Calculated properties

Q: What does PET-OMat-S (machine-learned potential) give for Cl4La3NdTe4 (space group P-1, no. 2)?
A: The volume of the conventional unit cell is 683.5 Å³ and the number of atoms in the cell is 24.

Task: estimate the PBEsol result for O6P2PtSr (space group R-3m, no. 166).
Answer: volume of the conventional unit cell (hexagonal axes, 30 atoms) 378.6 Å³

Q: What does rigid-ion Morse (force field) give for SrCaSn2O6 (space group P4/mmm)?
A: The unit cell volume (10 atoms) is 132.0 Å³.

Q: What does r2SCAN give for GeNbTa (space group Fmmm, no. 69)?
A: The unit cell volume (Z = 8) is 405.2 Å³ and the volume per atom is 16.88 Å³.

Task: estimate the SevenNet-0 (machine-learned potential) result for fcc palladium.
Answer: unit-cell volume 61.88 Å³ and number of atoms in the cell 4

Task: estimate the PBEsol result for Nb8Ni2SiSn (space group P422, no. 89).
Answer: cell volume (12 atoms) 197.3 Å³

Task: estimate the r2SCAN+U result for Cu6O14Sr5 (space group P-1, no. 2).
Answer: cell volume (25 atoms) 357.2 Å³

Task: estimate the r2SCAN+rVV10 result for FeIY (space group P4/nmm, no. 129).
Answer: unit-cell volume (Z = 2) 156.6 Å³

Task: estimate the PET-OMAD-S (machine-learned potential) result for TiGe (space group Cmcm).
Answer: volume of the conventional unit cell (8 atoms) 139.0 Å³

Task: estimate the PBEsol result for CrMnMoV (space group P42/mmc, no. 131).
Answer: unit cell volume 99.52 Å³, number of atoms in the cell 8 and volume per atom 12.44 Å³

Task: estimate the r2SCAN+rVV10 result for CsI3Ti (space group I4/mcm, no. 140).
Answer: unit cell volume 776.6 Å³ and number of atoms in the cell 20

Task: estimate the MACE-MPA-0 (machine-learned potential) result for Bi2CaO6Sn (space group R3, no. 146).
Answer: unit cell volume (hexagonal axes) 459.1 Å³ and number of formula units Z 3

Q: What does optB86b-vdW give for zinc-blende InSb (space group F-43m)?
A: The cell volume V (8 atoms) is 284.5 Å³.

Task: estimate the r2SCAN result for HfMoSb4 (space group Cm, no. 8).
Answer: conventional cell volume (12 atoms) 277.4 Å³ and volume per atom 23.11 Å³

Q: What does PBEsol give for Ca3MgO (space group Pm-3m)?
A: The volume of the conventional unit cell is 119.2 Å³ and the number of atoms in the cell is 5.

Task: estimate the PET-OMat-S (machine-learned potential) result for cubic cesium calcium bromide.
Answer: conventional cell volume 192.2 Å³, number of formula units Z 1 and volume per atom 38.45 Å³